Computed values

r2SCAN+rVV10 predicts that the rubidium yttrium scandium sulfide Rb3Y2ScS6 in C2/m has a calculated electronic band gap of 2.4 eV.
r²SCAN predicts that LaPd9Sn2 in P4/mmm has a bare plasma frequency ωpl of 2.80 eV, a Fermi velocity vF (rms) of 5.15 ×10⁵ m/s, a ρλ of 33.5 ×10⁻¹⁶ Ω m², a smallest intraband plasma frequency of 2.34 eV, a maximum Drude plasma frequency of 3.00 eV and a resistivity × MFP along the best axis of 30.0 ×10⁻¹⁶ Ω m².